According to r²SCAN, MgIr3B (Pm-3m) has a net moment per formula unit of 0.00 μB. According to SCAN, cubic TiF3 has a net moment per formula unit of 1.0 μB. According to r²SCAN, YAg3Cl6 (C2/m) has a net moment per formula unit of 0.00 μB. According to HSE12s, D019 Ni3In (remark: other calculations of this phase find no net moment) has a net moment per formula unit of 2.50 μB.